Calculated properties

trigonal YCuTe₂ (P3m1), Zr replacing Y, defect formation energy minimized over growth conditions by r2SCAN+rVV10 with HSE06 band edges -> defect formation energy ΔHD,q (q = +1, EF = EV) 0.48 eV, defect formation energy ΔHD,q (q = 0, EF = EV) 1.17 eV, defect formation energy ΔHD,q (q = -1, EF = EV) 2.33 eV, defect formation energy ΔHD,q (q = -2, EF = EV) 3.70 eV, defect formation energy ΔHD,q (q = -3, EF = EV) 5.34 eV
trigonal selenium, Sb substitutional, defect formation energy minimized over growth conditions by r2SCAN+rVV10 with HSE06 band edges (remark: further charges may be stable) -> defect formation energy ΔHD,q (q = -1, EF = EV) 1.64 eV
monoclinic Sr₆Y₂Al₄O₁₅ (C2), Zr replacing Y, defect formation energy minimized over growth conditions by r2SCAN with HSE06 band edges (remark: further charges may be stable) -> defect formation energy ΔHD,q (q = +1, EF = EV) -3.81 eV, defect formation energy ΔHD,q (q = -1, EF = EV) 7.01 eV
Sr6SeS5 (C2/m), Li on Sr's site, site 8j at 0.25 0.33 0.75, in the growth that favours it most by r2SCAN+rVV10 with HSE06 band edges -> defect formation energy ΔHD,q (q = +3, EF = EV) 1.09 eV, defect formation energy ΔHD,q (q = +2, EF = EV) 1.41 eV, defect formation energy ΔHD,q (q = +1, EF = EV) 1.76 eV, defect formation energy ΔHD,q (q = 0, EF = EV) 1.58 eV, defect formation energy ΔHD,q (q = -1, EF = EV) 2.26 eV
α-magnesium orthogermanate, interstitial O, defect formation energy minimized over growth conditions by r2SCAN with HSE06 band edges -> defect formation energy ΔHD,q (q = +2, EF = EV) 1.51 eV, defect formation energy ΔHD,q (q = +1, EF = EV) 1.64 eV, defect formation energy ΔHD,q (q = 0, EF = EV) 2.87 eV, defect formation energy ΔHD,q (q = -1, EF = EV) 6.80 eV, defect formation energy ΔHD,q (q = -2, EF = EV) 10.46 eV
double perovskite Sr₂NdTaO₆, N replacing O, Wyckoff position 4e (0.37, 0.27, 0.56), at the chemical potential limit most favorable to the defect by r2SCAN with HSE06 band edges -> defect formation energy ΔHD,q (q = +3, EF = EV) -2.68 eV, defect formation energy ΔHD,q (q = +2, EF = EV) -1.54 eV, defect formation energy ΔHD,q (q = 0, EF = EV) 2.26 eV, defect formation energy ΔHD,q (q = -1, EF = EV) 4.42 eV
CsAsSe2 (Pbca), Ni on As's site, in the growth that favours it most by r2SCAN+rVV10 with HSE06 band edges -> defect formation energy ΔHD,q (q = +2, EF = EV) 2.11 eV, defect formation energy ΔHD,q (q = +1, EF = EV) 1.68 eV, defect formation energy ΔHD,q (q = 0, EF = EV) 1.58 eV, defect formation energy ΔHD,q (q = -1, EF = EV) 2.11 eV, defect formation energy ΔHD,q (q = -2, EF = EV) 3.99 eV, defect formation energy ΔHD,q (q = -3, EF = EV) 6.54 eV
Cu2CdSnTe3S (Cm), S vacancy, in the growth that favours it most by r2SCAN+rVV10 with HSE06 band edges (remark: further charges may be stable) -> defect formation energy ΔHD,q (q = 0, EF = EV) 1.39 eV
triclinic CaGe₂O₅, Sb replacing Ge, Wyckoff position 1b at (0, 0, 0.5), most favourable chemical potential limit for the defect by r2SCAN with HSE06 band edges -> defect formation energy ΔHD,q (q = +1, EF = EV) -2.72 eV, defect formation energy ΔHD,q (q = -1, EF = EV) 5.54 eV
orthorhombic ZrO₂ (zirconia) (Pca2₁), Cr replacing Zr, defect formation energy minimized over growth conditions by r2SCAN with HSE06 band edges -> defect formation energy ΔHD,q (q = +2, EF = EV) -1.08 eV, defect formation energy ΔHD,q (q = +1, EF = EV) -0.12 eV, defect formation energy ΔHD,q (q = 0, EF = EV) 1.40 eV, defect formation energy ΔHD,q (q = -1, EF = EV) 3.48 eV, defect formation energy ΔHD,q (q = -2, EF = EV) 7.92 eV
tetragonal zircon bismuth vanadate, Pm replacing Bi, defect formation energy minimized over growth conditions by r2SCAN with HSE06 band edges -> defect formation energy ΔHD,q (q = 0, EF = EV) 0.03 eV
skippenite (Bi₂TeSe₂) (R3̄m), vacancy on the Bi sublattice, defect formation energy minimized over growth conditions by r2SCAN+rVV10 with HSE06 band edges (remark: further charges may be stable) -> defect formation energy ΔHD,q (q = +1, EF = EV) 0.97 eV, defect formation energy ΔHD,q (q = 0, EF = EV) 2.04 eV, defect formation energy ΔHD,q (q = -1, EF = EV) 2.04 eV, defect formation energy ΔHD,q (q = -3, EF = EV) 2.54 eV